Calculated properties

formula, space group, theory, remark, result
hexagonal CNb, No. 194, PBE, -, unit cell volume (Z = 2) 52.83 Å³
tetragonal Al₃Ni₂, No. 139, PBEsol, -, unit cell volume (10 atoms) 124.8 Å³
orthorhombic AgAu₆In, No. 38, r2SCAN, -, unit cell volume (16 atoms) 286.7 Å³
cubic FeGaMnNi, No. 216, MACE-MPA-0 (machine-learned potential), -, unit cell volume 194.2 Å³; number of atoms in the cell 16
monoclinic Ag₂Ba₃CuO₆, No. 12, HSE06, -, unit cell volume 389.2 Å³; number of atoms in the cell 24; volume per atom 16.22 Å³
Cd3SbCl3, Pm-3m, r2SCAN, -, unit cell volume 183.2 Å³; number of atoms in the cell 7
triclinic Al₂As₄Ga₃InP₂, No. 1, r2SCAN, -, unit cell volume 273.7 Å³; number of atoms in the cell 12
monoclinic Cl₉F₂Mn₂Na₇, No. 12, r²SCAN+U, -, unit cell volume 867.6 Å³; number of atoms in the cell 40
tetragonal GeMoSi, No. 107, r²SCAN+rVV10, -, unit cell volume (Z = 2) 84.60 Å³
AuSnBi, R-3m, BEEF-vdW, -, "unit cell volume (hexagonal axes, Z = 6) 554.5 Å³"
AuSn2Sb, R-3m, r2SCAN, -, "unit cell volume (hexagonal axes, 12 atoms) 309.2 Å³"
orthorhombic CsCu₃Er₂Se₅, No. 63, HSEsol, -, unit cell volume (44 atoms) 999.2 Å³
triclinic KNaNpO₃, No. 2, r2SCAN, -, unit cell volume 568.4 Å³; number of formula units Z 6; volume per atom 15.79 Å³
Pd2NiF8, C2/m, r2SCAN, not the ground state, unit cell volume 265.1 Å³; number of formula units Z 2
monoclinic Ag₇AlZn₄, No. 12, r2SCAN, -, unit cell volume (24 atoms) 382.6 Å³
Ga2NpCl6, P42/mnm, r²SCAN+U, -, unit cell volume 585.2 Å³; number of atoms in the cell 18